With r2SCAN with HSE06 band edges, we obtain for the N$_{O}$ defect in SrCu$_{2}$O$_{4}$ in #88 a number of unpaired electrons (q = +2) of 1 and a number of unpaired electrons (q = 0) of 1.
With r2SCAN with HSE06 band edges, we obtain for the Ce$_{Zr}$ defect in monoclinic zirconium oxide in #14 (remark: further charges may be stable) a number of unpaired electrons (q = +2) of 0.00, a number of unpaired electrons (q = 0) of 0.00 and a number of unpaired electrons (q = -1) of 1.
Calculations on the Cu$_{Ba}$ defect in tetragonal barium titanium oxide with r2SCAN with HSE06 band edges (remark: By its imaginary polar vibration the perfect crystal would distort at 0 K, and these numbers are for the undistorted form) yield a number of unpaired electrons (q = +1) of 0.00, a number of unpaired electrons (q = 0) of 1 and a number of unpaired electrons (q = -1) of 0.00.
With r2SCAN with HSE06 band edges, we obtain for the F$_{O}$ defect in dmitryivanovite (calcium monoaluminate) (crystallographic site 4e, x/a = 0.49, y/b = 0.66, z/c = 0.56) a number of unpaired electrons (q = +1) of 0.00, a number of unpaired electrons (q = 0) of 1 and a number of unpaired electrons (q = -1) of 0.00.
With r2SCAN+rVV10 with HSE06 band edges, we obtain for the Te$_{i}$ defect in HgCd$_{2}$Te$_{3}$ in #36 a number of unpaired electrons (q = +2) of 0.00, a number of unpaired electrons (q = +1) of 1 and a number of unpaired electrons (q = 0) of 0.00.
With r2SCAN with HSE06 band edges, we obtain for the Cl$_{O}$ defect in zircon-type bismuth orthovanadate (remark: further charges may be stable) a number of unpaired electrons (q = +1) of 0.00 and a number of unpaired electrons (q = 0) of 1.
With r2SCAN+rVV10 with HSE06 band edges, we obtain for N on S's site in Ge8Se7S in P-1 (remark: further charges may be stable) a number of unpaired electrons (q = 0) of 1 and a number of unpaired electrons (q = -1) of 0.00.
With r2SCAN+rVV10 with HSE06 band edges, we obtain for the S$_{W}$ defect in tungsten sulfide selenide in #164 a number of unpaired electrons (q = 0) of 0.00, a number of unpaired electrons (q = -1) of 1 and a number of unpaired electrons (q = -2) of 0.00.